First-principles data

Fe14CoAl (Cmmm) by r2SCAN → unit-cell volume 376.6 Å³, number of formula units Z 2
Mo2Ru3Al2Rh (Amm2) by PET-OMat-S (machine-learned potential) → conventional cell volume (Z = 2) 231.5 Å³
LaC (I4/mmm) by r2SCAN → cell volume (4 atoms) 81.80 Å³
Cr2CoAl3 (P4/mmm) by r2SCAN (remark: not the ground state) → unit cell volume 78.64 Å³, number of formula units Z 1
AuAgCl6 (P312) by PET-MAD-S 1.6 (machine-learned potential) → unit cell volume (8 atoms) 189.8 Å³
HfMoSi4 (P4/mmm) by MACE-MPA-0 (machine-learned potential) → cell volume V (Z = 1) 86.12 Å³
FeIr3 (I4/mmm) by r2SCAN → conventional cell volume 110.3 Å³, number of formula units Z 2
AgCd2InS4 (I-42m) by r2SCAN → volume of the unit cell (16 atoms) 400.1 Å³
YScAlN3 (P3m1) by PET-MAD-S 1.6 (machine-learned potential) → cell volume (6 atoms) 68.19 Å³, volume per atom 11.37 Å³
HfPt2Se6 (C2/m) by r2SCAN+D3(BJ) → unit cell volume 419.3 Å³, number of formula units Z 2
In3AsP2 (Cc) by r2SCAN+rVV10 → unit cell volume (24 atoms) 631.7 Å³, volume per atom 26.32 Å³
Nb3In (P4/mmm) by r2SCAN → conventional cell volume 75.40 Å³, number of formula units Z 1
Pu5Ir3 (I4/mcm) by r2SCAN → conventional cell volume 717.4 Å³, number of formula units Z 4
Tl4As2O7 (P-3m1) by r2SCAN+rVV10 → volume of the unit cell 227.5 Å³, number of atoms in the cell 13
Ca2CrN2 (C2/m) by r2SCAN → unit cell volume (Z = 4) 311.0 Å³
Zr8Pt2AgAu (I4/mmm) by PBEsol → unit-cell volume (Z = 2) 480.1 Å³, volume per atom 20.01 Å³